DFT results

r²SCAN run on tetragonal Hf2ZnGa [#123] finished: Zn NQCC (absolute value) = 13.8 MHz, maximum zinc nuclear quadrupole resonance (NQR) frequency = 4.13 MHz, gallium electric field gradient (V_zz) = -5.80 ×10²¹ V/m², asymmetry parameter η of the Ga EFG tensor = 0.00, Ga NQCC (absolute value) = 24.0 MHz, maximum gallium nuclear quadrupole resonance (NQR) frequency = 12.0 MHz
r²SCAN+rVV10 run on tetragonal Ba2CuAuN [#123] finished: Cu NQCC (absolute value) = 45.9 MHz, maximum copper nuclear quadrupole resonance (NQR) frequency = 22.9 MHz, nitrogen electric field gradient (V_zz) = 3.50 ×10²¹ V/m², asymmetry parameter η of the N EFG tensor = 0.00, N NQCC (absolute value) = 1.73 MHz, maximum nitrogen nuclear quadrupole resonance (NQR) frequency = 1.30 MHz
r²SCAN run on BaSrW2O8 [I-4m2] finished: Sr NQCC (absolute value) = 16.0 MHz, maximum strontium nuclear quadrupole resonance (NQR) frequency = 2.67 MHz
r²SCAN run on orthorhombic Ca3Mg2Zn [#63] finished: Zn NQCC (absolute value) = 5.49 MHz, maximum zinc nuclear quadrupole resonance (NQR) frequency = 1.64 MHz
r²SCAN+rVV10 run on trigonal Mg2ZrN2 [#164] finished: Zr NQCC (absolute value) = 1.29 MHz, maximum zirconium nuclear quadrupole resonance (NQR) frequency = 0.387 MHz, nitrogen electric field gradient (V_zz) = 0.40 ×10²¹ V/m², asymmetry parameter η of the N EFG tensor = 0.00, N NQCC (absolute value) = 0.196 MHz, maximum nitrogen nuclear quadrupole resonance (NQR) frequency = 0.147 MHz
r²SCAN run on tetragonal ZrCoNiSi2 [#119] finished: Co NQCC (absolute value) = 5.80 MHz, maximum cobalt nuclear quadrupole resonance (NQR) frequency = 1.24 MHz, nickel electric field gradient (V_zz) = 0.19 ×10²¹ V/m², asymmetry parameter η of the Ni EFG tensor = 0.18, Ni NQCC (absolute value) = 0.746 MHz, maximum nickel nuclear quadrupole resonance (NQR) frequency = 0.375 MHz
r²SCAN+rVV10 run on orthorhombic GeTaS3 [#62] finished: Ta NQCC (absolute value) = 814 MHz, maximum tantalum nuclear quadrupole resonance (NQR) frequency = 162 MHz
r²SCAN run on monoclinic CaMg3Ta2N6 [#12] finished: Ta NQCC (absolute value) = 227 MHz, maximum tantalum nuclear quadrupole resonance (NQR) frequency = 43.6 MHz
r²SCAN run on hexagonal Hf2CoAs2 [#194] finished: Co NQCC (absolute value) = 64.7 MHz, maximum cobalt nuclear quadrupole resonance (NQR) frequency = 13.9 MHz
r²SCAN run on trigonal Y3BiS2 [#164] finished: S NQCC (absolute value) = 2.13 MHz, maximum sulfur nuclear quadrupole resonance (NQR) frequency = 1.07 MHz
r²SCAN run on orthorhombic FeRhPd2 [#59] finished: Pd NQCC (absolute value) = 23.6 MHz, maximum palladium nuclear quadrupole resonance (NQR) frequency = 7.08 MHz
r²SCAN run on orthorhombic BaMgGa [#62] finished: Mg NQCC (absolute value) = 1.73 MHz, maximum magnesium nuclear quadrupole resonance (NQR) frequency = 0.477 MHz, gallium electric field gradient (V_zz) = 2.15 ×10²¹ V/m², asymmetry parameter η of the Ga EFG tensor = 0.06, Ga NQCC (absolute value) = 8.89 MHz, maximum gallium nuclear quadrupole resonance (NQR) frequency = 4.45 MHz
r²SCAN+U run on CoSbO4 [Cmmm] finished: Sb NQCC (absolute value) = 128 MHz, maximum antimony nuclear quadrupole resonance (NQR) frequency = 34.7 MHz
r²SCAN+U run on rhombohedral RbBe2MoF8 [#148] finished: Be NQCC (absolute value) = 0.550 MHz, maximum beryllium nuclear quadrupole resonance (NQR) frequency = 0.275 MHz, molybdenum electric field gradient (V_zz) = -1.44 ×10²¹ V/m², asymmetry parameter η of the Mo EFG tensor = 0.00, Mo NQCC (absolute value) = 0.765 MHz, maximum molybdenum nuclear quadrupole resonance (NQR) frequency = 0.229 MHz
r²SCAN run on tetragonal Fe4CoGa [#123] finished: Ga NQCC (absolute value) = 7.80 MHz, maximum gallium nuclear quadrupole resonance (NQR) frequency = 3.90 MHz
r²SCAN run on V2MnRu5 [I4/mmm] finished: Mn NQCC (absolute value) = 3.11 MHz, maximum manganese nuclear quadrupole resonance (NQR) frequency = 0.932 MHz
r²SCAN run on monoclinic Na3Cr2ZrS6 [#12] finished: Zr NQCC (absolute value) = 15.6 MHz, maximum zirconium nuclear quadrupole resonance (NQR) frequency = 4.65 MHz
r²SCAN+rVV10 run on trigonal TlAgBaCl6 [#149] finished: Ba NQCC (absolute value) = 4.62 MHz, maximum barium nuclear quadrupole resonance (NQR) frequency = 2.31 MHz, chlorine electric field gradient (V_zz) = 12.1 ×10²¹ V/m², asymmetry parameter η of the Cl EFG tensor = 0.52, Cl NQCC (absolute value) = 23.9 MHz, maximum chlorine nuclear quadrupole resonance (NQR) frequency = 12.5 MHz
r²SCAN run on Zr2PdPtGa2 [P-6m2] finished: Pd NQCC (absolute value) = 170 MHz, maximum palladium nuclear quadrupole resonance (NQR) frequency = 51.1 MHz
r²SCAN run on tetragonal HfTiMn2 [#123] finished: Ti NQCC (absolute value) = 7.88 MHz, maximum titanium nuclear quadrupole resonance (NQR) frequency = 1.69 MHz, manganese electric field gradient (V_zz) = 0.06 ×10²¹ V/m², asymmetry parameter η of the Mn EFG tensor = 0.00, Mn NQCC (absolute value) = 0.480 MHz, maximum manganese nuclear quadrupole resonance (NQR) frequency = 0.144 MHz
r²SCAN run on orthorhombic TiV2Ga [#40] finished: Ga NQCC (absolute value) = 2.98 MHz, maximum gallium nuclear quadrupole resonance (NQR) frequency = 1.51 MHz
r²SCAN run on orthorhombic BaMg2Ag3 [#63] finished: Mg NQCC (absolute value) = 2.60 MHz, maximum magnesium nuclear quadrupole resonance (NQR) frequency = 0.720 MHz
r²SCAN run on tetragonal Ca2AuGe [#123] finished: Ge NQCC (absolute value) = 50.8 MHz, maximum germanium nuclear quadrupole resonance (NQR) frequency = 8.47 MHz
r²SCAN+rVV10 run on monoclinic C10H11BrClNO3 [#4] finished: Br NQCC (absolute value) = 558 MHz, maximum bromine nuclear quadrupole resonance (NQR) frequency = 280 MHz, chlorine electric field gradient (V_zz) = 34.2 ×10²¹ V/m², asymmetry parameter η of the Cl EFG tensor = 0.18, Cl NQCC (absolute value) = 67.6 MHz, maximum chlorine nuclear quadrupole resonance (NQR) frequency = 34.0 MHz
r²SCAN run on hexagonal ZrCo3B2 [#191] finished: Co NQCC (absolute value) = 22.4 MHz, maximum cobalt nuclear quadrupole resonance (NQR) frequency = 4.73 MHz, boron electric field gradient (V_zz) = -0.63 ×10²¹ V/m², asymmetry parameter η of the B EFG tensor = 0.00, B NQCC (absolute value) = 0.618 MHz, maximum boron nuclear quadrupole resonance (NQR) frequency = 0.309 MHz
r²SCAN run on monoclinic NiCoSe4 [#14] finished: Co NQCC (absolute value) = 20.9 MHz, maximum cobalt nuclear quadrupole resonance (NQR) frequency = 4.35 MHz
r²SCAN run on Sm2BiO2 [I4/mmm] finished: O NQCC (absolute value) = 0.568 MHz, maximum oxygen nuclear quadrupole resonance (NQR) frequency = 0.170 MHz
r²SCAN run on NaIO3 [Pnma] finished: I NQCC (absolute value) = 898 MHz, maximum iodine nuclear quadrupole resonance (NQR) frequency = 269 MHz
r²SCAN+rVV10 run on orthorhombic Ba2CuHfS5 [#36] finished: Hf NQCC (absolute value) = 1149 MHz, maximum hafnium nuclear quadrupole resonance (NQR) frequency = 237 MHz
r²SCAN run on tetragonal Sc2CoAgC [#123] finished: Co NQCC (absolute value) = 78.7 MHz, maximum cobalt nuclear quadrupole resonance (NQR) frequency = 16.9 MHz, silver electric field gradient (V_zz) = -2.40 ×10²¹ V/m², asymmetry parameter η of the Ag EFG tensor = 0.00, carbon electric field gradient (V_zz) = -2.21 ×10²¹ V/m², asymmetry parameter η of the C EFG tensor = 0.00
r²SCAN run on tetragonal ScTaAg [#129] finished: Ta NQCC (absolute value) = 1506 MHz, maximum tantalum nuclear quadrupole resonance (NQR) frequency = 323 MHz, silver electric field gradient (V_zz) = -5.82 ×10²¹ V/m², asymmetry parameter η of the Ag EFG tensor = 0.00
r²SCAN+U run on monoclinic CrSbO4 [#14] finished: Sb NQCC (absolute value) = 162 MHz, maximum antimony nuclear quadrupole resonance (NQR) frequency = 48.3 MHz